## rock-salt BaO (space group Fm-3m)
PBEsol results
conventional cell volume: 167.4 Å³
number of formula units Z: 4
volume per atom: 20.93 Å³

## VCr3 (space group Fm-3m, #225)
r²SCAN results
conventional cell volume (Z = 4): 186.2 Å³
volume per atom: 11.64 Å³

## Nb2CSb MAX phase
r²SCAN results
conventional cell volume: 127.7 Å³
number of atoms in the cell: 8

## VIrCoNi (space group Pmmm, #47)
PBEsol results
conventional cell volume: 46.92 Å³
number of atoms in the cell: 4

## Zr6RuTeSe (space group P-6)
PBEsol results
conventional cell volume (Z = 1): 181.1 Å³

## InGa5As6 (space group P31m, #157)
GFN1-xTB (tight binding) results
conventional cell volume (Z = 1): 289.9 Å³

## NbFeNi (space group Pma2, #28)
MACE-MPA-0 (machine-learned potential) results
conventional cell volume: 158.9 Å³
number of atoms in the cell: 12

## Ni3Cu2Al (space group P-3m1, #164)
PBEsol results
conventional cell volume (12 atoms): 132.7 Å³

## Ta4NiPt3Si4 (space group P-43m, #215)
r²SCAN results
conventional cell volume (12 atoms): 204.5 Å³
volume per atom: 17.04 Å³

## Hf5Ti3Ta6 (space group Pm, #6)
PBEsol results
conventional cell volume: 262.0 Å³
number of formula units Z: 1

## Ni2AuSn (space group Cmcm, #63)
PBEsol results
conventional cell volume (16 atoms): 228.0 Å³

## BaZn2Si2 (space group P-3m1)
PBEsol results
conventional cell volume (Z = 1): 113.5 Å³
volume per atom: 22.71 Å³

## cubic calcium metastannate
rSCAN results
conventional cell volume: 64.82 Å³
number of atoms in the cell: 5
volume per atom: 12.96 Å³

## LuScTa2O8 (space group P2)
MACE-MPA-0 (machine-learned potential) results
conventional cell volume: 147.9 Å³
number of atoms in the cell: 12

## GaAlNSb (space group R3m, #160)
r²SCAN+SOC results
conventional cell volume (hexagonal axes): 447.5 Å³
number of formula units Z: 6

## Cd4SSeTe2 (space group R3m, #160)
PET-OMAD-S (machine-learned potential) results
conventional cell volume (hexagonal axes): 723.6 Å³
number of atoms in the cell: 24

## Cs2ClBr (space group P4/mmm, #123)
TPSS results
conventional cell volume: 192.9 Å³
number of formula units Z: 1
volume per atom: 48.23 Å³

## GaAl3P4 (space group Cc, #9)
GFN1-xTB (tight binding) results
conventional cell volume (32 atoms): 693.4 Å³
volume per atom: 21.67 Å³

## RuAsO4 (space group I41md)
MS-B86bl results
conventional cell volume (Z = 4): 250.9 Å³

## BaSc2ZrO6 (space group R32)
SevenNet-l3i5 (machine-learned potential) results
conventional cell volume (hexagonal axes): 407.8 Å³
number of formula units Z: 3
volume per atom: 13.59 Å³

## Na2AuTaO4 (space group C2/c, #15)
HSE06 results
conventional cell volume: 856.3 Å³
number of formula units Z: 8

## Ce6Si4S17 (space group P-1, #2)
BLYP results
conventional cell volume (54 atoms): 1390 Å³
volume per atom: 25.75 Å³

## ZrSi2O6 (space group C2/c, #15)
PBEsol results
conventional cell volume: 463.9 Å³
number of atoms in the cell: 36
volume per atom: 12.89 Å³

## wolframite-type magnesium molybdate
B3LYP results
conventional cell volume: 133.4 Å³
number of formula units Z: 2

## CsRbThPbS4 (space group P2/m)
r²SCAN+SOC results
conventional cell volume (Z = 1): 250.3 Å³

## Cs2PoSe2 (space group Immm, #71)
r²SCAN results
conventional cell volume: 388.8 Å³
number of atoms in the cell: 10
volume per atom: 38.88 Å³

## NaAgS (space group Cmme, #67)
LDA results
conventional cell volume: 270.1 Å³
number of atoms in the cell: 12
volume per atom: 22.51 Å³

## TiOF (titanium(III) oxyfluoride) (space group P21/m, #11)
r²SCAN+rVV10 results
conventional cell volume: 135.4 Å³
number of formula units Z: 4
volume per atom: 11.28 Å³

## MgZrFe4 (space group F-43m)
r²SCAN results
conventional cell volume (Z = 4): 345.0 Å³
volume per atom: 14.37 Å³

## ZrGe5As8 (space group I-4, #82)
r²SCAN results
conventional cell volume (28 atoms): 628.4 Å³
volume per atom: 22.44 Å³

## PoTe2 (space group P-3m1, #164)
r²SCAN+rVV10 results
conventional cell volume (Z = 1): 105.9 Å³

## Co2PtCu (space group P2/m, #10)
PBEsol results
conventional cell volume (4 atoms): 48.18 Å³